DFT results

Formula, Space group, Theory, Result
CaPdGa, Pbcm, r2SCAN meta-GGA, absolute value of the nuclear quadrupole coupling constant of palladium 149 MHz; highest-frequency Pd NQR line 44.2 MHz; Vzz at the Ga nucleus -6.74 ×10²¹ V/m²; η of the EFG at Ga 0.10; absolute value of the nuclear quadrupole coupling constant of gallium 27.9 MHz; highest-frequency Ga NQR line 14.0 MHz
NbNiZn, P63/mmc, r2SCAN meta-GGA, absolute value of the nuclear quadrupole coupling constant of nickel 6.28 MHz; highest-frequency Ni NQR line 3.14 MHz; Vzz at the Zn nucleus 3.16 ×10²¹ V/m²; η of the EFG at Zn 0.00; absolute value of the nuclear quadrupole coupling constant of zinc 9.33 MHz; highest-frequency Zn NQR line 2.80 MHz
CaPdCu₂Ga₄, R3̄m, r2SCAN meta-GGA, absolute value of the nuclear quadrupole coupling constant of palladium 45.0 MHz; highest-frequency Pd NQR line 13.5 MHz; Vzz at the Cu nucleus 0.22 ×10²¹ V/m²; η of the EFG at Cu 0.00; absolute value of the nuclear quadrupole coupling constant of copper 1.18 MHz; highest-frequency Cu NQR line 0.592 MHz
BaSr₂Te₃, Immm, r2SCAN+rVV10, absolute value of the nuclear quadrupole coupling constant of strontium 6.59 MHz; highest-frequency Sr NQR line 1.08 MHz
ScTaAl₂, P4/mmm, r2SCAN meta-GGA, absolute value of the nuclear quadrupole coupling constant of tantalum 1132 MHz; highest-frequency Ta NQR line 243 MHz; Vzz at the Al nucleus -2.70 ×10²¹ V/m²; η of the EFG at Al 0.00; absolute value of the nuclear quadrupole coupling constant of aluminum 9.57 MHz; highest-frequency Al NQR line 2.87 MHz
Rb₂OsO₂Cl₄, I4/mmm, r2SCAN+rVV10, absolute value of the nuclear quadrupole coupling constant of oxygen 5.64 MHz; highest-frequency O NQR line 1.69 MHz; Vzz at the Cl nucleus 20.4 ×10²¹ V/m²; η of the EFG at Cl 0.07; absolute value of the nuclear quadrupole coupling constant of chlorine 40.3 MHz; highest-frequency Cl NQR line 20.2 MHz
HfIrPtZn, I4̄m2, r2SCAN meta-GGA, absolute value of the nuclear quadrupole coupling constant of zinc 2.09 MHz; highest-frequency Zn NQR line 0.628 MHz
La₂CuAu₃Al₄, P4̄m2, r2SCAN meta-GGA, absolute value of the nuclear quadrupole coupling constant of copper 6.23 MHz; highest-frequency Cu NQR line 3.12 MHz
Cs₂Li₄BiAs, Pmm2, r2SCAN+rVV10, absolute value of the nuclear quadrupole coupling constant of arsenic 30.7 MHz; highest-frequency As NQR line 15.7 MHz
Rb₂CaPbCl₆, P2₁/c, r2SCAN+rVV10, absolute value of the nuclear quadrupole coupling constant of calcium 0.318 MHz; highest-frequency Ca NQR line 0.066 MHz; Vzz at the Pb nucleus -1.83 ×10²¹ V/m²; η of the EFG at Pb 0.99
ThNbC₂, Pnma, r2SCAN meta-GGA, absolute value of the nuclear quadrupole coupling constant of niobium 52.4 MHz; highest-frequency Nb NQR line 8.22 MHz
Ta₂FeCoRh₂Zn₂, P4̄m2, r2SCAN meta-GGA, absolute value of the nuclear quadrupole coupling constant of zinc 1.26 MHz; highest-frequency Zn NQR line 0.377 MHz
Ba₂VBr₆, P2₁/c, r2SCAN+U+rVV10, absolute value of the nuclear quadrupole coupling constant of vanadium 1.57 MHz; highest-frequency V NQR line 0.305 MHz
C12H14N2O2S4, P21/c, r2SCAN+rVV10, absolute value of the nuclear quadrupole coupling constant of nitrogen 3.07 MHz; highest-frequency N NQR line 2.41 MHz
La3Zn2Ga, Cmmm, r2SCAN meta-GGA, absolute value of the nuclear quadrupole coupling constant of gallium 6.63 MHz; highest-frequency Ga NQR line 3.52 MHz
Ca₅GeSb₂, Pnma, r2SCAN+rVV10, absolute value of the nuclear quadrupole coupling constant of antimony 62.6 MHz; highest-frequency Sb NQR line 17.5 MHz
Ni₁₄PdCu, Amm2, r2SCAN meta-GGA, absolute value of the nuclear quadrupole coupling constant of copper 7.37 MHz; highest-frequency Cu NQR line 3.73 MHz
SrCuInS3, P21/m, r2SCAN meta-GGA, absolute value of the nuclear quadrupole coupling constant of copper 5.95 MHz; highest-frequency Cu NQR line 3.28 MHz; Vzz at the In nucleus -6.97 ×10²¹ V/m²; η of the EFG at In 0.24; absolute value of the nuclear quadrupole coupling constant of indium 130 MHz; highest-frequency In NQR line 21.6 MHz
BaSr₂Pt₉, R3̄m, r2SCAN meta-GGA, absolute value of the nuclear quadrupole coupling constant of strontium 6.66 MHz; highest-frequency Sr NQR line 1.11 MHz
CuAuAl, C2/m, r2SCAN meta-GGA, absolute value of the nuclear quadrupole coupling constant of aluminum 6.39 MHz; highest-frequency Al NQR line 1.86 MHz
BiMn₃O₈, P4₃32, r2SCAN+U, absolute value of the nuclear quadrupole coupling constant of manganese 13.9 MHz; highest-frequency Mn NQR line 4.13 MHz
LaPt₂GaAl, P4/nmm, r2SCAN meta-GGA, absolute value of the nuclear quadrupole coupling constant of gallium 13.4 MHz; highest-frequency Ga NQR line 6.71 MHz; Vzz at the Al nucleus -0.55 ×10²¹ V/m²; η of the EFG at Al 0.00; absolute value of the nuclear quadrupole coupling constant of aluminum 1.96 MHz; highest-frequency Al NQR line 0.589 MHz
LaCoNiP₂, I4̄m2, r2SCAN meta-GGA, absolute value of the nuclear quadrupole coupling constant of cobalt 30.2 MHz; highest-frequency Co NQR line 6.48 MHz; Vzz at the Ni nucleus -2.00 ×10²¹ V/m²; η of the EFG at Ni 0.00; absolute value of the nuclear quadrupole coupling constant of nickel 7.83 MHz; highest-frequency Ni NQR line 3.92 MHz
Ta₂PdSe₄S₂, C2/m, r2SCAN+rVV10, absolute value of the nuclear quadrupole coupling constant of sulfur 10.1 MHz; highest-frequency S NQR line 5.11 MHz
CsSrPuBr₆, P3̄1c, r2SCAN+U, absolute value of the nuclear quadrupole coupling constant of strontium 7.63 MHz; highest-frequency Sr NQR line 1.26 MHz; Vzz at the Br nucleus 7.57 ×10²¹ V/m²; η of the EFG at Br 0.85; absolute value of the nuclear quadrupole coupling constant of bromine 56.5 MHz; highest-frequency Br NQR line 31.5 MHz
Sr₂GaGe, P2₁/m, r2SCAN meta-GGA, absolute value of the nuclear quadrupole coupling constant of germanium 13.4 MHz; highest-frequency Ge NQR line 2.19 MHz
Sr2EuTeO6, P21/c, r2SCAN meta-GGA, absolute value of the nuclear quadrupole coupling constant of europium 76.9 MHz; highest-frequency Eu NQR line 20.8 MHz; Vzz at the Te nucleus -0.88 ×10²¹ V/m²; η of the EFG at Te 0.79
TiMnGe, Pnma, r2SCAN meta-GGA, absolute value of the nuclear quadrupole coupling constant of manganese 14.9 MHz; highest-frequency Mn NQR line 4.20 MHz; Vzz at the Ge nucleus -2.47 ×10²¹ V/m²; η of the EFG at Ge 0.35; absolute value of the nuclear quadrupole coupling constant of germanium 11.7 MHz; highest-frequency Ge NQR line 1.93 MHz
Ba₂CaLaSe₄, P2/m, r2SCAN+rVV10, absolute value of the nuclear quadrupole coupling constant of lanthanum 12.9 MHz; highest-frequency La NQR line 2.69 MHz
KH2Cl3, C2/c, r2SCAN meta-GGA, absolute value of the nuclear quadrupole coupling constant of hydrogen 0.084 MHz; highest-frequency H NQR line 0.064 MHz
C₁₆H₂₂ORu, P1̄, r2SCAN+rVV10, absolute value of the nuclear quadrupole coupling constant of oxygen 0.605 MHz; highest-frequency O NQR line 0.171 MHz
TlWOCl4, C2/m, r2SCAN+U+rVV10, absolute value of the nuclear quadrupole coupling constant of oxygen 0.865 MHz; highest-frequency O NQR line 0.257 MHz